First-principles data

r²SCAN gives Ti3VFe2C (titanium vanadium iron carbide) (space group Fd-3m, #227) a largest atomic magnetic moment of 2.18 μ_B, a magnetic polarization J of 0.14 T and an abs((N_↑ − N_↓)/(N_↑ + N_↓)) at EF of 23 %. r²SCAN+rVV10 gives Tm5Te8 (space group C2/m) an E_f of -1.50 eV per atom. r²SCAN predicts that a (101)-oriented surface of GdCuS2 (gadolinium copper sulfide) (space group P2_1/c, #14) has a surface energy γ of 0.71 J/m^2. GGA-PBEsol gives Lu3AgCu2S6 (space group P31m) an E_f of -1.35 eV per atom. HSE gives Ti4C5 (titanium carbide) (space group I4/m, #87) a DOS within ~0.2 eV of EF of 0.275 states/eV per atom. HSE predicts that NdZnPO (space group R-3m) has an optical dielectric constant of 7.32, a refractive index of 2.70, a birefringence of 0.151, an electronic zero-frequency reflectivity R(0) of 0.212 and an electronic polarizability of 11.5 Å³ per formula unit. HSE predicts that BiNiF5 (bismuth nickel fluoride) (space group C2/c, #15) has an optical dielectric constant of 2.61, a refractive index of 1.61, a birefringence of 0.044, an electronic zero-frequency reflectivity R(0) of 0.055 and an electronic polarizability of 8.87 Å³ per formula unit. r²SCAN+U predicts that CrNpO4(OH)2 (space group P-1) has a Cr-site μ_spin magnitude (incl. SOC) of 2.35 μ_B, a Np-site μ_spin magnitude (incl. SOC) of 0.25 μ_B and a spin contribution to the total magnetic moment with SOC of 2.98 μB per formula unit. r²SCAN with HSE06 band edges gives Si vacancy in chalcopyrite ZnSiP2 (space group I-42d) (remark: further charges may be stable) a FWHM at 300 K of the luminescence from electron capture by a centre of charge +1 of 0.38 eV. r²SCAN+U+rVV10 predicts that InVBr3 (indium vanadium bromide) (space group Pnma, #62) has a mean-field ordering temperature of 37 K, a Weiss constant θ of -22 K, a spin-wave bandwidth of 7.6 meV and a maximum magnon propagation speed of 2.1 km s⁻¹. r²SCAN on a learned potential's paths gives migration of the Cr vacancy in Cr5B3 (chromium boride) (space group I4/mcm, #140) (path: the easiest that leads in all three directions) an Em (3D) of 2.44 eV. r²SCAN + spin-orbit coupling gives positive charge carriers (holes) in Na2CrO4 (sodium chromate) (space group Cmcm, #63) a thermopower at 900 K for a doping level of 1e+18 cm⁻³ of 839 uV/K, a thermopower at 900 K for a doping level of 1e+19 cm⁻³ of 640 uV/K, a thermopower at 900 K for a doping level of 1e+20 cm⁻³ of 442 uV/K and a thermopower at 900 K for a doping level of 1e+21 cm⁻³ of 248 uV/K.